Computed values

## AlGaN$_2$ (R$\bar{3}$m)
PBEsol results
conventional cell volume (hexagonal axes): 106.2 Å³
number of atoms in the cell: 12
volume per atom: 8.851 Å³

## BSi$_2$As (I$\bar{4}$2d)
r2SCAN+SOC results
conventional cell volume (Z = 4): 259.7 Å³

## dipotassium tetrafluorozincate (K$_2$ZnF$_4$) (I4/mmm)
r²SCAN results
conventional cell volume (14 atoms): 214.0 Å³
volume per atom: 15.28 Å³

## Au$_2$AgCu (P4/mmm)
PBEsol results
conventional cell volume: 61.95 Å³
number of atoms in the cell: 4

## Sr$_3$Y$_3$ScTe$_8$ (R$\bar{3}$m)
r2SCAN+rVV10 results
conventional cell volume (hexagonal axes, 45 atoms): 1517 Å³

## Sr$_2$ZrF$_8$ (I$\bar{4}$2m)
r²SCAN results
conventional cell volume: 342.8 Å³
number of formula units Z: 2

## Ir$_4$Cu$_5$Al$_3$ (P3m1)
PBEsol results
conventional cell volume (12 atoms): 156.8 Å³

## lead disulfide (PbS$_2$) (Pa$\bar{3}$)
r2SCAN+rVV10 results
conventional cell volume: 326.5 Å³
number of atoms in the cell: 12

## RbCu$_2$(SO$_4$)$_2$(OH)·H$_2$O (Cm)
r²SCAN results
conventional cell volume (Z = 2): 400.3 Å³
volume per atom: 11.12 Å³

## A-type thulium monosilicate
r²SCAN results
conventional cell volume (Z = 4): 385.9 Å³
volume per atom: 12.06 Å³

## Ba$_2$PtAl$_2$ (R$\bar{3}$m)
HSE12 results
conventional cell volume (hexagonal axes): 506.0 Å³
number of atoms in the cell: 15

## Rb$_4$SnP$_2$ (R$\bar{3}$m)
r²SCAN results
conventional cell volume (hexagonal axes, 21 atoms): 869.4 Å³
volume per atom: 41.40 Å³

## elpasolite Rb$_2$KInF$_6$
WC results
conventional cell volume (Z = 4): 766.4 Å³

## CuZnGa$_3$ (P$\bar{1}$)
r²SCAN results
conventional cell volume: 174.6 Å³
number of formula units Z: 2

## FePdPt (C2/m)
r²SCAN results
conventional cell volume (12 atoms): 172.8 Å³

## ReCoGe (P6$_3$/mmc)
HSE06 results
conventional cell volume: 75.86 Å³
number of formula units Z: 2

## Pd3FePt4 (P4/mmm)
LDA results
conventional cell volume: 112.9 Å³
number of atoms in the cell: 8

## Zr$_3$B$_4$C (R$\bar{3}$m)
PBEsol results
conventional cell volume (hexagonal axes): 258.0 Å³
number of formula units Z: 3
volume per atom: 10.75 Å³

## AlGaAs2 (Cm)
PBE+D3(BJ) results
conventional cell volume: 558.4 Å³
number of formula units Z: 6

## rhombohedral neodymium aluminum oxide
PBE0 results
conventional cell volume (hexagonal axes): 316.8 Å³
number of formula units Z: 6

## CsRb$_3$H$_2$Br$_2$ (I4/mmm)
PBE results
conventional cell volume: 635.0 Å³
number of atoms in the cell: 16

## Pr2MoB2O9 (P-1)
HSE06 results
conventional cell volume: 364.3 Å³
number of formula units Z: 2

## Co$_5$Ru (Cm)
r²SCAN results
conventional cell volume: 135.6 Å³
number of formula units Z: 2

## Ba$_2$SrS$_3$ (Immm)
r²SCAN results
conventional cell volume: 375.7 Å³
number of atoms in the cell: 12
volume per atom: 31.31 Å³